Simulation summary

According to DFT-r2SCAN, Co8Ir (space group I4/mmm) has a ρλ product along the least favorable axis of 7.61 ×10⁻¹⁶ Ω m² and a current spin polarization of 32 %. According to DFT-r2SCAN, MgPd6Cu2 (space group P-3m1) has an imaginary dielectric function ε2 (interband only) at 3 eV of 10 and an imaginary dielectric function ε2 (interband only) at 5 eV of 6.1.